Simulation summary

Ba5Bi5O13 in C2 by HSE06 hybrid DFT => theoretical bandgap 1.0 eV
MoCu in Pmma, same cell size and shape as MoPt by N12 => theoretical bandgap 0.0 eV
Au2CdSiS4 in Pmn21, on the lattice of Au2ZnSiS4 by DD-PBE0+SOC => theoretical bandgap 2.2 eV
Mg2PtGe2 in C2/m by r2SCAN meta-GGA => theoretical bandgap 0.0 eV
BaCu2P4 in Fddd, on the lattice of BaAu2P4 by AM05 (remark: doubtful: the gap is so narrow that the bands may be crossed or inverted) => theoretical bandgap 0.1 eV
Cs2In2Cl5 in Imma by r²SCAN+rVV10 => theoretical bandgap 0.0 eV
C17H12Cl2N2O2Pb in P-1 by HSE06 hybrid DFT => theoretical bandgap 3.5 eV
chalcopyrite AgFeSe2 in I-42d by HSE06+D3 => theoretical bandgap 1.6 eV [expt.: band gap = 0.23 eV (chalcopyrite)]
Y5P4Te in Immm by r2SCAN meta-GGA => theoretical bandgap 0.0 eV
KGaGeO4 in I-4, ordered I-4 structure with 33% unlike-atom pairs by CAM-B3LYP => theoretical bandgap 7.2 eV
Rb2CdI2Cl2 in Ama2 by HSE06 hybrid DFT => theoretical bandgap 4.5 eV
In2AlAs3 in P-3m1, (10-10) face, d_slab = 6.8 Å by HSE06 hybrid DFT => theoretical bandgap 0.0 eV
Nb2Te9 in P-1 by HSE06 hybrid DFT => theoretical bandgap 0.9 eV
YScAl2N4 in C2/m, +2.4% (010) biaxial strain by optB88-vdW => theoretical bandgap 0.9 eV
CSe2 in R-3c, at 1 GPa by Hartree-Fock => theoretical bandgap 8.4 eV
V8Ge in I4/mmm by r2SCAN meta-GGA => theoretical bandgap 0.0 eV